Simulation summary

According to r2SCAN, orthorhombic Ba₂CuO₃ in Immm, No. 71 has a barium phonon band centre of 108 cm-1, a copper phonon band centre of 206 cm-1 and an oxygen phonon band centre of 314 cm-1.

According to r2SCAN+rVV10, In2TeS4 in I4/m has an indium phonon band centre of 119 cm-1, a tellurium phonon band centre of 97 cm-1 and a sulfur phonon band centre of 235 cm-1.

According to r2SCAN+rVV10, sanguite (KCuCl3) in P21/c has a potassium phonon band centre of 107 cm-1, a copper phonon band centre of 156 cm-1 and a chlorine phonon band centre of 165 cm-1.

At the r2SCAN level, MgTiTeO6 in P-31c shows a magnesium phonon band centre of 246 cm-1, a titanium phonon band centre of 308 cm-1, a tellurium phonon band centre of 248 cm-1 and an oxygen phonon band centre of 476 cm-1.

According to r2SCAN, cubic ZnMnCr₄Se₈ in F4̄3m, No. 216 has a zinc phonon band centre of 139 cm-1, a manganese phonon band centre of 172 cm-1, a chromium phonon band centre of 226 cm-1 and a selenium phonon band centre of 159 cm-1.

According to r2SCAN, C40 tantalum digermanide has a tantalum phonon band centre of 133 cm-1 and a germanium phonon band centre of 181 cm-1.

According to r2SCAN+U+rVV10, hexagonal Rb₃Mo₂Cl₉ in P6₃/mmc, No. 194 has a rubidium phonon band centre of 60 cm-1, a molybdenum phonon band centre of 182 cm-1 and a chlorine phonon band centre of 171 cm-1.

At the r2SCAN level, orthorhombic PMW shows a lead phonon band centre of 73 cm-1, a magnesium phonon band centre of 305 cm-1, a tungsten phonon band centre of 185 cm-1 and an oxygen phonon band centre of 402 cm-1.